DFT results

## CsPbBr3 (cesium lead bromide) (I4/mcm, no. 140)
PBEsol results
cell volume V (Z = 4): 784.4 Å³
volume per atom: 39.22 Å³

## gallium aluminum arsenide (GaAl2As3) (P3m1, no. 156)
PBEsol results
cell volume V: 136.7 Å³
number of formula units Z: 1

## SrTiO3 (strontium titanate) (P4mm, no. 99)
LDA results
cell volume V: 57.16 Å³
number of formula units Z: 1

## LaTiNO2 (Pmma, no. 51)
CHGNet 0.3.0 (machine-learned potential) results
cell volume V: 124.4 Å³
number of formula units Z: 2

## intermetallic Sr2Au3Zn2 (Cmcm, no. 63)
r2SCAN results
cell volume V (Z = 4): 648.5 Å³

## tantalum niobium tungsten carbide (Ta4NbWC3) (P3m1, no. 156)
MACE-MPA-0 (machine-learned potential) results
cell volume V: 122.8 Å³
number of formula units Z: 1
volume per atom: 13.64 Å³

## Li6TeS2 (Immm, no. 71)
PBE results
cell volume V: 321.3 Å³
number of formula units Z: 2

## intermetallic CuAgSn6 (R-3, no. 148)
PBEsol results
cell volume V (hexagonal axes): 574.3 Å³
number of atoms in the cell: 24

## intermetallic La4Pd3Cu (Pmm2, no. 25)
r2SCAN results
cell volume V: 204.5 Å³
number of formula units Z: 1
volume per atom: 25.56 Å³

## Sb4NI (P3m1)
optB88-vdW results
cell volume V (12 atoms): 338.1 Å³

## manganese rhodium phosphide (MnRhP) (Pnma, no. 62)
r2SCAN results
cell volume V (12 atoms): 160.4 Å³

## hafnium titanium platinum arsenide (HfTi2Pt4As4) (I-42m, no. 121)
r2SCAN results
cell volume V: 428.9 Å³
number of formula units Z: 2

## MgC2 (magnesium acetylide) (P42/mnm, no. 136)
PET-OMAD-S (machine-learned potential) results
cell volume V (6 atoms): 75.89 Å³

## cesium cobalt chromium oxide (Cs2CoCrO4) (I-4, no. 82)
r²SCAN+rVV10 results
cell volume V: 279.8 Å³
number of atoms in the cell: 16

## SrPtSe2 (P21/c)
r2SCAN results
cell volume V: 412.6 Å³
number of atoms in the cell: 16

## intermetallic BaMgIn3 (I-4m2, no. 119)
r2SCAN results
cell volume V: 294.5 Å³
number of formula units Z: 2